When Bi2 Hf1 O7 Ti1 (Imma) is calculated with r²SCAN with independent particles and HSE06's gap, at long wavelengths, the long-wave birefringence by independent particles is 0.031 and the long-wave refractive index by independent particles is 2.44.
We ran r²SCAN+rVV10 with independent particles and HSE06's gap, at long wavelengths on Ag1 I6 K2 Rh1 (P-3m1) and found that its long-wave birefringence by independent particles is 0.055 and its long-wave refractive index by independent particles is 2.23.